Y<sub>3</sub>TaO<sub>7</sub> (space group P-1), holes by r2SCAN+SOC → peak relaxation-time-normalized power factor at 300 K 9.4 ×10¹⁰ W/(m K² s), peak relaxation-time-normalized power factor at 600 K 13 ×10¹⁰ W/(m K² s), peak relaxation-time-normalized power factor at 900 K 15 ×10¹⁰ W/(m K² s)